[r²SCAN + spin-orbit coupling] SrCu2O4 (space group I41/a), positive charge carriers (holes) (remark: The undoped crystal's own electrons and holes change the coefficient by 10 μV/K or more up to 10¹⁸ per cm³ at 600 K and up to 10¹⁹ at 900 K, and the second set's often at heavier doping and lower temperature too. Those values, of which some even have their sign reversed, hang on the gap, and on giving electrons and holes the same relaxation time. r2SCAN usually makes a gap too narrow. HSE06 gives these bands a gap of 2.30 eV; The holes are so heavy that they may hop rather than move in bands, which the calculation assumes): highest power factor normalised by the relaxation time at 300 K = 15 ×10¹⁰ W/(m K² s), highest power factor normalised by the relaxation time at 600 K = 19 ×10¹⁰ W/(m K² s), highest power factor normalised by the relaxation time at 900 K = 20 ×10¹⁰ W/(m K² s)
[r²SCAN] PrBi2O4Br (space group P4/mmm) (remark: without LO-TO splitting): ω_max(Γ) = 519 1/cm